Formula; Space group; Functional; Result
Fr2Cu2VTe4; C222; r²SCAN+rVV10; "Cu 3d projected DOS at the Fermi level (states/eV per Cu atom) 0.11; V 3d projected DOS at the Fermi level (states/eV per V atom) 1.34; Te 5s projected DOS at the Fermi level (states/eV per Te atom) 0.004; Te 5p projected DOS at the Fermi level (states/eV per Te atom) 0.19"
CaSn2Zn2; C2/m; r2SCAN; "Ca 3d projected DOS at the Fermi level (states/eV per Ca atom) 0.066; Zn 3d projected DOS at the Fermi level (states/eV per Zn atom) 0.003; Sn 5s projected DOS at the Fermi level (states/eV per Sn atom) 0.023; Sn 5p projected DOS at the Fermi level (states/eV per Sn atom) 0.091"
RuSbTi; Pnma; r2SCAN; "Ti 3d projected DOS at the Fermi level (states/eV per Ti atom) 0.89; Ru 4d projected DOS at the Fermi level (states/eV per Ru atom) 0.75; Sb 5s projected DOS at the Fermi level (states/eV per Sb atom) 0.011; Sb 5p projected DOS at the Fermi level (states/eV per Sb atom) 0.20"
AlIr2O6; P321; r2SCAN; "Al 3p projected DOS at the Fermi level (states/eV per Al atom) 0.017; Ir 5d projected DOS at the Fermi level (states/eV per Ir atom) 1.01; O 2p projected DOS at the Fermi level (states/eV per O atom) 0.30"